First-principles data

hybrid DFT (HSE06) gives a (0001)-oriented surface of Sr$_2$BiIrO$_6$ (space group R-3) (outermost layer a half-occupied layer of Bi, subsurface Sr, from the bulk band edges) a surface electron affinity of 2.83 eV.